First-principles data

BiGa2OF7 (Imm2) was studied in DFT-r2SCAN, where its Pugh's ratio B/G equals 3.73, its speed of longitudinal sound waves equals 4.16 km/s, its transverse elastic wave velocity vt equals 1.85 km/s, its vm equals 2.09 km/s, its θD equals 257 K and its κ_min equals 0.75 W/m-K.
Within DFT-r2SCAN, SnAg4Y3S8 (No. 166) (remark: metallic, and in good metals electrons carry most of the heat) is found to have a Pugh's ratio B/G of 3.46, a speed of longitudinal sound waves of 4.32 km/s, a transverse elastic wave velocity vt of 1.98 km/s, a vm of 2.23 km/s, a θD of 239 K and a κ_min of 0.60 W/m-K.
Within DFT-r2SCAN, Ru5MnHf4 (No. 123) (remark: metallic, and in good metals electrons carry most of the heat) is found to have a Pugh's ratio B/G of 1.96, a speed of longitudinal sound waves of 5.10 km/s, a transverse elastic wave velocity vt of 2.81 km/s, a vm of 3.13 km/s, a θD of 368 K and a κ_min of 0.93 W/m-K.
AuNiLa2N (No. 123) was studied in DFT-r2SCAN (remark: metallic, and in good metals electrons carry most of the heat), where its Pugh's ratio B/G equals 2.97, its speed of longitudinal sound waves equals 4.08 km/s, its transverse elastic wave velocity vt equals 1.97 km/s, its vm equals 2.21 km/s, its θD equals 241 K and its κ_min equals 0.60 W/m-K.
Cs(H3PO4)(H2PO4) (P21/c) was studied in DFT-r2SCAN, where its Pugh's ratio B/G equals 2.27, its speed of longitudinal sound waves equals 3.24 km/s, its transverse elastic wave velocity vt equals 1.71 km/s, its vm equals 1.91 km/s, its θD equals 245 K and its κ_min equals 0.69 W/m-K.
Pd5TaMg4 (No. 123) was studied in DFT-r2SCAN (remark: metallic, and in good metals electrons carry most of the heat), where its Pugh's ratio B/G equals 2.19, its speed of longitudinal sound waves equals 4.75 km/s, its transverse elastic wave velocity vt equals 2.53 km/s, its vm equals 2.83 km/s, its θD equals 336 K and its κ_min equals 0.87 W/m-K.
Within DFT-r2SCAN, Al2CuPt2FeTi2 (No. 115) (remark: metallic, and in good metals electrons carry most of the heat) is found to have a Pugh's ratio B/G of 2.72, a speed of longitudinal sound waves of 5.24 km/s, a transverse elastic wave velocity vt of 2.60 km/s, a vm of 2.92 km/s, a θD of 359 K and a κ_min of 0.99 W/m-K.
Within DFT-r2SCAN, NbTaC (No. 62) (remark: metallic, and in good metals electrons carry most of the heat) is found to have a Pugh's ratio B/G of 1.81, a speed of longitudinal sound waves of 6.25 km/s, a transverse elastic wave velocity vt of 3.53 km/s, a vm of 3.92 km/s, a θD of 485 K and a κ_min of 1.3 W/m-K.